DFT results

When tetragonal F5K2NaOSn (I4mm, no. 107) is calculated with DFT-PBEsol, the unit-cell volume (Z = 2) is 313.3 Å³.
We ran LDA+U on Nd3Tl (Pm-3m) and found that its unit-cell volume is 112.0 Å³ and its number of formula units Z is 1.
When orthorhombic AgBiI4 (Imma, no. 74) is calculated with DFT-PBE, the cell volume V (Z = 4) is 1020 Å³ and the volume per atom is 42.49 Å³.
When rhombohedral BaSeSrTe (R3m, no. 160) is calculated with PET-OMAD-S (machine-learned potential), the volume of the unit cell (hexagonal axes) is 426.2 Å³ and the number of formula units Z is 3.
We ran DFT-r2SCAN on tetragonal AgIn4La5 (P4/mmm, no. 123) and found that its cell volume V (Z = 1) is 302.6 Å³.
When orthorhombic AgAlZr2 (Cmmm, no. 65) is calculated with r²SCAN+rVV10, the volume of the conventional unit cell (8 atoms) is 153.3 Å³.
When cubic Ca4Pt (Pm-3m, no. 221) is calculated with DFT-PBEsol, the volume of the conventional unit cell is 174.8 Å³ and the number of atoms in the cell is 5.
We ran DFT-r2SCAN on rhombohedral Bi2GeMgO6 (R3, no. 146) and found that its unit cell volume (hexagonal axes) is 362.4 Å³, its number of formula units Z is 3 and its volume per atom is 12.08 Å³.
We ran DFT-PBE on cubic HInLi3 (Pm-3m, no. 221) and found that its cell volume (5 atoms) is 71.85 Å³ and its volume per atom is 14.37 Å³.
We ran DFT-r2SCAN on orthorhombic Fe3Zn5 (Cmmm, no. 65) and found that its cell volume (16 atoms) is 205.0 Å³.
When rhombohedral BaCaO8S2 (R-3, no. 148) is calculated with DFT-r2SCAN, the cell volume V (hexagonal axes) is 500.9 Å³ and the number of atoms in the cell is 36.
We ran PBE+D3 on orthorhombic Cd3Cs2Te4 (Ibam, no. 72) and found that its unit cell volume (Z = 4) is 1360 Å³.
When TaVSi6C8 (Pm) is calculated with DFT-PBEsol, the volume of the conventional unit cell (Z = 1) is 175.3 Å³.
When wurtzite InSb is calculated with PET-OMAD-S+D3(BJ) (machine-learned potential), the volume of the conventional unit cell is 133.4 Å³ and the number of formula units Z is 2.
We ran DFT-r2SCAN on TaMn2B4 (Immm) and found that its unit cell volume (Z = 2) is 123.6 Å³.
We ran DFT-r2SCAN on TlAgS2 (P2/c) and found that its volume of the unit cell is 205.6 Å³ and its number of atoms in the cell is 8.
When tetragonal Na2PTe4Tl (I-42m, no. 121) is calculated with optPBE-vdW, the unit cell volume is 569.1 Å³, the number of atoms in the cell is 16 and the volume per atom is 35.57 Å³.
When monoclinic BrF2RbTl2 (P2_1/m, no. 11) is calculated with r²SCAN+rVV10, the volume of the conventional unit cell (Z = 2) is 320.8 Å³ and the volume per atom is 26.73 Å³.
We ran r²SCAN+U on monoclinic AlLiO4V2 (P2/m, no. 10) and found that its cell volume V is 71.20 Å³, its number of atoms in the cell is 8 and its volume per atom is 8.900 Å³.
When orthorhombic SeSr4Te3 (Cmmm, no. 65) is calculated with DFT-HSE06, the unit cell volume is 573.1 Å³ and the number of formula units Z is 2.
We ran DFT-r2SCAN on tetragonal Ga2Pt3Zn (P4/mmm, no. 123) and found that its unit cell volume (Z = 1) is 87.68 Å³.
When rhombohedral CaCu2Sn (R-3m, no. 166) is calculated with DFT-r2SCAN, the volume of the conventional unit cell (hexagonal axes) is 248.7 Å³, the number of atoms in the cell is 12 and the volume per atom is 20.73 Å³.
We ran rev-vdW-DF2 on trigonal BiISe (P3m1, no. 156) and found that its cell volume (Z = 1) is 103.9 Å³.
We ran MACE-MPA-0 (machine-learned potential) on cubic Cs2F6FeNa and found that its volume of the unit cell is 719.9 Å³ and its number of formula units Z is 4.
We ran r²SCAN+U on Cu9(PO4)8 (P-1) and found that its conventional cell volume (49 atoms) is 584.1 Å³.
We ran r²SCAN+rVV10 on monoclinic La4O10PbSn (P2/m, no. 10) and found that its unit cell volume (Z = 1) is 220.0 Å³.
When monoclinic Cs3O9Pu2Sr (Cm, no. 8) is calculated with DFT-r2SCAN, the cell volume V is 536.4 Å³ and the number of atoms in the cell is 30.
When LiHgAsO4 (I-4) is calculated with DFT-r2SCAN, the cell volume V (14 atoms) is 205.7 Å³.
When Na2MoCl4F2 (C2/m) is calculated with DFT-r2SCAN, the unit cell volume (18 atoms) is 366.4 Å³ and the volume per atom is 20.36 Å³.
When B1 ScSe is calculated with PET-MAD-S 1.6 (machine-learned potential), the conventional cell volume (8 atoms) is 162.3 Å³ and the volume per atom is 20.28 Å³.
We ran r²SCAN+rVV10 on KCoSe2 (C2/c) and found that its unit cell volume (Z = 16) is 1699 Å³.
When tetragonal HgS (P4_2/mnm, no. 136) is calculated with MS0, the unit cell volume is 218.9 Å³ and the number of formula units Z is 4.